Simulation summary

formula  symmetry  theory  remark  result
amorphous 63.9Al$_2$O$_3$·36.1ZrO$_2$  -  r2SCAN+rVV10  a learned potential made the glass  mass density (ρ) 3.825 g/cc; Young's modulus (Y) 149.744 GPa; average cation coordination number 5.069; average nearest-neighbor bond length 1.901 Å; energy of formation from the elements -3.321 eV atom⁻¹
CoRh$_5$  P$\bar{3}$m1  DFT-r2SCAN  -  calculated density 11.9 g/cc
CuSi$_2$  Fm$\bar{3}$m  DFT-r2SCAN  -  calculated density 4.51 g/cc; ΔE vs. competing phases 289 meV per atom; cohesive energy 4.16 eV atom⁻¹; total DOS at the Fermi energy 0.31 per eV per atom
SrCa$_2$UN$_4$  Fmm2  DFT-r2SCAN  -  calculated density 6.10 g/cc; ΔE vs. competing phases 35 meV per atom; cohesive energy 5.22 eV atom⁻¹